First-principles data

Crystal & Theory & Remark & Result \\
\hline
interface of MgₓZn₁₋ₓO (x = 0.125) with ZnO, strained to GaN (0001) & HSE06 + spin-orbit coupling & this method failed a lab check: barrier for holes & VBM of the first layer relative to the second layer -0.106 eV \\
interface of InₓGa₁₋ₓSb (x = 0.25) with InP₁₋ₓSbₓ (x = 0.6875), strained to In₀.₇₅Al₀.₂₅Sb (001) & HSE06 + spin-orbit coupling & a layer has next to no gap & VBM of the first layer relative to the second layer 0.216 eV; computed band gap of the first layer -0.139 eV; computed band gap of the second layer 0.00325 eV \\
interface of In₀.₀₆₂₅Al₀.₅₆₂₅Ga₀.₃₇₅As with In₀.₄₃₇₅Al₀.₂₅Ga₀.₃₁₂₅P, strained to GaAs (001) & HSE06 + spin-orbit coupling & - & VBM of the first layer relative to the second layer 0.345 eV; computed band gap of the first layer 1.915 eV; computed band gap of the second layer 2.169 eV \\
GaP0.3125Sb0.6875/Si0.09375Ge0.78125Sn0.125 on In0.45Ga0.55As(110) & HSE06 + spin-orbit coupling & - & VBM of the first layer relative to the second layer -0.183 eV; computed band gap of the first layer 0.932 eV; computed band gap of the second layer 0.158 eV \\
interface of LaAlₓIn₁₋ₓO₃ (x = 0.5) with SrTiO₃, strained to SrTiO₃ (001) & a dielectric-dependent hybrid + spin-orbit coupling & - & VBM of the first layer relative to the second layer -0.349 eV; computed band gap of the first layer 6.431 eV; computed band gap of the second layer 3.447 eV \\
interface of Ba₀.₅Pb₀.₅Zr₀.₂₅Ti₀.₇₅O₃ with NaTaO₃, strained to KTaO₃ (001) & a dielectric-dependent hybrid + spin-orbit coupling & - & VBM of the first layer relative to the second layer 0.764 eV; computed band gap of the first layer 2.726 eV; computed band gap of the second layer 4.064 eV \\
interface of AlₓGa₁₋ₓN (x = 0.25) with In₀.₀₆₂₅Al₀.₈₇₅Ga₀.₀₆₂₅N, strained to GaN (0001) & HSE06 + spin-orbit coupling & this method failed a lab check: barrier for holes & VBM of the first layer relative to the second layer 0.309 eV \\